{"compound": "RbTl2CrCl6 (rubidium thallium chromium chloride)", "space_group": "P21/c, #14", "method": "r²SCAN+U+rVV10", "electric field gradient Vzz at Rb [×10²¹ V/m²]": 3.22, "EFG asymmetry parameter η at the Rb site": 0.64, "modulus of the rubidium nuclear quadrupole coupling e²Qq/h [MHz]": 10.4, "highest NQR transition frequency for Rb [MHz]": 5.55, "electric field gradient Vzz at Tl [×10²¹ V/m²]": 3.01, "EFG asymmetry parameter η at the Tl site": 0.29}
{"compound": "ScTiP", "space_group": "Pnma", "method": "r2SCAN", "electric field gradient Vzz at Sc [×10²¹ V/m²]": -1.23, "EFG asymmetry parameter η at the Sc site": 0.54, "modulus of the scandium nuclear quadrupole coupling e²Qq/h [MHz]": 6.54, "highest NQR transition frequency for Sc [MHz]": 1.36, "electric field gradient Vzz at Ti [×10²¹ V/m²]": 1.06, "EFG asymmetry parameter η at the Ti site": 0.60}
{"compound": "YMg4Pt15", "space_group": "P4/mmm", "method": "r2SCAN", "electric field gradient Vzz at Y [×10²¹ V/m²]": -0.30, "EFG asymmetry parameter η at the Y site": 0.00}
{"compound": "Bi9Sb (bismuth antimonide)", "space_group": "Cm, #8", "method": "r²SCAN+rVV10", "electric field gradient Vzz at Sb [×10²¹ V/m²]": -6.57, "EFG asymmetry parameter η at the Sb site": 0.53, "modulus of the antimony nuclear quadrupole coupling e²Qq/h [MHz]": 86.2, "highest NQR transition frequency for Sb [MHz]": 24.6}
{"compound": "Sc2FeRu4RhB2", "space_group": "P4/mbm, #127", "method": "r2SCAN", "electric field gradient Vzz at Sc [×10²¹ V/m²]": 2.59, "EFG asymmetry parameter η at the Sc site": 0.49, "modulus of the scandium nuclear quadrupole coupling e²Qq/h [MHz]": 13.8, "highest NQR transition frequency for Sc [MHz]": 2.89, "electric field gradient Vzz at Fe [×10²¹ V/m²]": -0.87, "EFG asymmetry parameter η at the Fe site": 0.00}
{"compound": "BiTeS", "space_group": "C2/m", "method": "r²SCAN+rVV10", "electric field gradient Vzz at S [×10²¹ V/m²]": 6.86, "EFG asymmetry parameter η at the S site": 0.47, "modulus of the sulfur nuclear quadrupole coupling e²Qq/h [MHz]": 11.5, "highest NQR transition frequency for S [MHz]": 5.97}
{"compound": "ordered Zr1.5Ti0.5Rh", "space_group": "P4mm, #99", "method": "r2SCAN", "electric field gradient Vzz at Ti [×10²¹ V/m²]": 1.27, "EFG asymmetry parameter η at the Ti site": 0.00, "modulus of the titanium nuclear quadrupole coupling e²Qq/h [MHz]": 7.57, "highest NQR transition frequency for Ti [MHz]": 1.62}
{"compound": "Sr2TeCl2", "space_group": "P-3m1, #164", "method": "r²SCAN+rVV10", "electric field gradient Vzz at Cl [×10²¹ V/m²]": -0.76, "EFG asymmetry parameter η at the Cl site": 0.00, "modulus of the chlorine nuclear quadrupole coupling e²Qq/h [MHz]": 1.50, "highest NQR transition frequency for Cl [MHz]": 0.750}
{"compound": "Rb2KCuO2 (rubidium potassium copper oxide)", "space_group": "Pnnm, #58", "method": "r2SCAN", "electric field gradient Vzz at O [×10²¹ V/m²]": 4.97, "EFG asymmetry parameter η at the O site": 0.39, "modulus of the oxygen nuclear quadrupole coupling e²Qq/h [MHz]": 3.07, "highest NQR transition frequency for O [MHz]": 0.897}
{"compound": "MgNi2RhN (magnesium nickel rhodium nitride)", "space_group": "P4/mmm, #123", "method": "r2SCAN", "electric field gradient Vzz at Mg [×10²¹ V/m²]": 0.98, "EFG asymmetry parameter η at the Mg site": 0.00, "modulus of the magnesium nuclear quadrupole coupling e²Qq/h [MHz]": 4.69, "highest NQR transition frequency for Mg [MHz]": 1.41, "electric field gradient Vzz at Ni [×10²¹ V/m²]": 4.79, "EFG asymmetry parameter η at the Ni site": 0.61}
{"compound": "V2Ni21B6 (vanadium nickel boride)", "space_group": "Fm-3m, #225", "method": "r2SCAN", "electric field gradient Vzz at V [×10²¹ V/m²]": 0.00, "electric field gradient Vzz at B [×10²¹ V/m²]": 0.31, "EFG asymmetry parameter η at the B site": 0.00, "modulus of the boron nuclear quadrupole coupling e²Qq/h [MHz]": 0.302, "highest NQR transition frequency for B [MHz]": 0.151}
{"compound": "BaLu2Si3O10", "space_group": "P21/m", "method": "r2SCAN", "electric field gradient Vzz at Ba [×10²¹ V/m²]": 10.6, "EFG asymmetry parameter η at the Ba site": 0.21, "modulus of the barium nuclear quadrupole coupling e²Qq/h [MHz]": 60.7, "highest NQR transition frequency for Ba [MHz]": 30.6, "electric field gradient Vzz at Lu [×10²¹ V/m²]": 12.8, "EFG asymmetry parameter η at the Lu site": 0.77}
{"compound": "Fe-Pt-Cu compound FePt2Cu", "space_group": "I4/mmm, #139", "method": "r2SCAN", "electric field gradient Vzz at Fe [×10²¹ V/m²]": -1.00, "EFG asymmetry parameter η at the Fe site": 0.00, "electric field gradient Vzz at Cu [×10²¹ V/m²]": -1.55, "EFG asymmetry parameter η at the Cu site": 0.00, "modulus of the copper nuclear quadrupole coupling e²Qq/h [MHz]": 8.26, "highest NQR transition frequency for Cu [MHz]": 4.13}
{"compound": "TlEuMnS3 (thallium europium manganese sulfide)", "space_group": "P21/m, #11", "method": "r2SCAN", "electric field gradient Vzz at Mn [×10²¹ V/m²]": 0.74, "EFG asymmetry parameter η at the Mn site": 0.08, "modulus of the manganese nuclear quadrupole coupling e²Qq/h [MHz]": 5.89, "highest NQR transition frequency for Mn [MHz]": 1.77}
{"compound": "C14H32CaN10O16", "space_group": "P-1, #2", "method": "r²SCAN+rVV10", "electric field gradient Vzz at Ca [×10²¹ V/m²]": 0.68, "EFG asymmetry parameter η at the Ca site": 0.81, "modulus of the calcium nuclear quadrupole coupling e²Qq/h [MHz]": 0.675, "highest NQR transition frequency for Ca [MHz]": 0.134}
{"compound": "Au-Al-Sn compound Au5AlSn2", "space_group": "C2/m, #12", "method": "r2SCAN", "electric field gradient Vzz at Al [×10²¹ V/m²]": 5.53, "EFG asymmetry parameter η at the Al site": 0.11, "modulus of the aluminum nuclear quadrupole coupling e²Qq/h [MHz]": 19.6, "highest NQR transition frequency for Al [MHz]": 5.87, "electric field gradient Vzz at Sn [×10²¹ V/m²]": -7.88, "EFG asymmetry parameter η at the Sn site": 0.81}